Simulation summary

With r²SCAN, we obtain for Lu3SnC in Pm-3m a conventional cell volume (Z = 1) of 105.6 Å³.
With r²SCAN+U, we obtain for Mn3In2O8 in C2/m a unit cell volume of 312.8 Å³ and a number of formula units Z of 2.
With r²SCAN, we obtain for LiBiW2O8 in P2/c a conventional cell volume (24 atoms) of 305.5 Å³ and a volume per atom of 12.73 Å³.
With r²SCAN, we obtain for ZnSb2 in P-3m1 a volume of the unit cell of 73.98 Å³ and a number of atoms in the cell of 3.
With GGA-PBEsol, we obtain for rock-salt ScN in Fm-3m a unit cell volume of 89.43 Å³ and a number of formula units Z of 4.
With HSE, we obtain for SrBiSe3 in C2/m a unit cell volume (20 atoms) of 674.0 Å³.
Calculations on SnHfO3 in Pm-3m with GGA-PBEsol yield a unit cell volume (5 atoms) of 69.23 Å³.
Calculations on ZrRhP in F-43m with BLYP yield a cell volume V of 226.7 Å³, a number of atoms in the cell of 12 and a volume per atom of 18.89 Å³.
With r²SCAN, we obtain for ZnTlP in P213 a cell volume V of 278.3 Å³ and a number of formula units Z of 4.
With PET-MAD-S 1.6 (machine-learned potential), we obtain for BaAgBiTe3 in P2_1/m a unit cell volume (12 atoms) of 419.1 Å³.
Calculations on CsVCl6 in C2/m with HSE yield a cell volume (Z = 2) of 537.1 Å³.
With r²SCAN+rVV10, we obtain for LiTi3S6 in P-3m1 a unit cell volume (Z = 1) of 177.9 Å³ and a volume per atom of 17.79 Å³.
With LDA, we obtain for WAl in Cmmm a cell volume of 59.37 Å³ and a number of formula units Z of 2.
Calculations on CaGa2 in P6_3/mmc with GGA-PBEsol yield a volume of the conventional unit cell (6 atoms) of 122.5 Å³.
Calculations on Gd2GaAl5 in Cmcm with PBE+U yield a unit cell volume of 658.9 Å³ and a number of formula units Z of 4.
With r²SCAN, we obtain for Zr2TiMoGe2 in Immm a unit-cell volume of 212.9 Å³ and a number of formula units Z of 2.
Calculations on Zn2OS in Pmmn with LDA yield a volume of the unit cell of 102.9 Å³, a number of atoms in the cell of 8 and a volume per atom of 12.86 Å³.
With HSE12s, we obtain for ZrAuIn in P6_3mc a cell volume of 125.5 Å³, a number of atoms in the cell of 6 and a volume per atom of 20.92 Å³.
Calculations on AuInTe2 in P-6m2 with LDA yield a cell volume of 392.3 Å³ and a number of atoms in the cell of 12.
With MACE-MPA-0 (machine-learned potential), we obtain for RbKCd2Cl6 in P4/mmm a volume of the conventional unit cell of 294.5 Å³, a number of formula units Z of 1 and a volume per atom of 29.45 Å³.
Calculations on Sn2MoTe5 in P-1 with r²SCAN+rVV10 yield a unit cell volume (48 atoms) of 1514 Å³ and a volume per atom of 31.55 Å³.
Calculations on GeHfO4 in Cmmm with GGA-PBEsol yield a volume of the unit cell of 132.6 Å³, a number of formula units Z of 2 and a volume per atom of 11.05 Å³.
With r²SCAN, we obtain for Pt3AgSn4 in P-3m1 a volume of the conventional unit cell of 337.6 Å³, a number of atoms in the cell of 16 and a volume per atom of 21.10 Å³.
Calculations on Ga5P2As2Sb in Imm2 with r²SCAN yield a unit cell volume of 456.4 Å³ and a number of atoms in the cell of 20.
With rVV10, we obtain for Ge2ZrF8 in C2/m a unit-cell volume of 344.1 Å³, a number of formula units Z of 2 and a volume per atom of 15.64 Å³.
With MS0, we obtain for MAX-phase Mo2GaC a unit cell volume of 105.0 Å³, a number of formula units Z of 2 and a volume per atom of 13.13 Å³.
With r²SCAN, we obtain for Y6PSe5 in C2/m a unit cell volume (Z = 2) of 572.4 Å³ and a volume per atom of 23.85 Å³.
With r²SCAN, we obtain for In4NSb3 in R3m a unit cell volume (hexagonal axes, 24 atoms) of 720.6 Å³.
With MACE-MPA-0 (machine-learned potential), we obtain for ilmenite-type lithium tantalate a conventional cell volume (hexagonal axes) of 347.9 Å³ and a number of formula units Z of 6.
Calculations on NiIn12V3O28 in Imm2 with r²SCAN yield a unit cell volume of 1043 Å³, a number of atoms in the cell of 88 and a volume per atom of 11.85 Å³.
With r²SCAN+D4, we obtain for ZrCl3 (zirconium trichloride) in P-62m a unit cell volume of 217.9 Å³ and a number of atoms in the cell of 8.
With GGA-PBEsol, we obtain for Sc4SiPS2 in I-4m2 a volume of the conventional unit cell of 287.8 Å³ and a number of atoms in the cell of 16.